Calculated properties

Compound & Space group & Case & Theory & Remark & Result \\
\hline
orthorhombic WO2Cl2 & Pmc21, no. 26 & vacant Cl site & r2SCAN+rVV10 with HSE06 band edges & further charges may be stable & zero-phonon line for hole capture in charge state 0 2.27 eV; structural relaxation energy after a defect of charge 0 captures a hole 0.60 eV; mean phonon energy Eph for capture of a hole by the 0 charge state 71 meV; Huang–Rhys factor (lower bound) for hole capture in the 0 charge state 8.4; classical barrier for nonradiative hole capture in charge state 0 1.16 eV; free-to-bound emission peak (radiative hole capture, initial q = 0) 1.67 eV \\
rhombohedral BaSrS2O8 & R-3, no. 148 & - & vdW-DF-cx & - & lowest ω_opt(Γ) (< 0 if imaginary) 65.57 cm^-1 \\
orthorhombic RaPaO3 & Pnma, no. 62 & - & r2SCAN shifted to the HSE06 gap & - & theoretical energy difference ΔE (absorption onset minus band gap) 0.47 eV; E_onset (direct absorption, α = 10/μm) 6.66 eV; 589 nm absorption coefficient due to k-conserving transitions 0.25 per μm; maximum theoretical PV efficiency for a 0.5-micrometer-thick absorber (direct absorption only) 14.9 % \\
Sr3InP3 & Pnma & - & r2SCAN+rVV10 & - & rms displacement of Sr along the a axis at 298 K 0.105 Å; square root of the b-axis mean-square displacement of Sr at 298 K 0.098 Å; root mean square atomic displacement (Sr, ∥ c, 298 K) 0.106 Å; rms displacement of In along the a axis at 298 K 0.097 Å; square root of the b-axis mean-square displacement of In at 298 K 0.090 Å; root mean square atomic displacement (In, ∥ c, 298 K) 0.092 Å \\
trigonal YCuZnP2 & P3m1, no. 156 & - & r2SCAN meta-GGA & - & mean atoms-in-molecules (AIM) basin volume for Y 14.6 Å^3; mean atoms-in-molecules (AIM) basin volume for Cu 13.7 Å^3; mean atoms-in-molecules (AIM) basin volume for Zn 13.1 Å^3; mean atoms-in-molecules (AIM) basin volume for P 23.6 Å^3 \\
orthorhombic Li2Mg2(SO4)3 & Pbcn, no. 60 & Cu substituting for Mg & r2SCAN with HSE06 band edges & - & zero-phonon line for hole capture in charge state -1 3.89 eV; structural relaxation energy after a defect of charge -1 captures a hole 1.49 eV; mean phonon energy Eph for capture of a hole by the -1 charge state 63 meV; classical barrier for nonradiative hole capture in charge state -1 0.97 eV; free-to-bound emission peak (radiative hole capture, initial q = -1) 2.40 eV; photoluminescence linewidth at 300 K for recombination of a valence-band hole with the defect in charge state -1 0.79 eV \\
orthorhombic Li4CuNBr2(100) slab & Immm, no. 71 & 7.3 Å film & r2SCAN+D4 & - & surface electron affinity (EA) 2.79 eV \\
orthorhombic Sr2HgAsSb(100) slab & Cmc21, no. 36 & 4.6 Å film & sX-LDA & - & valence band maximum below the vacuum level 3.67 eV \\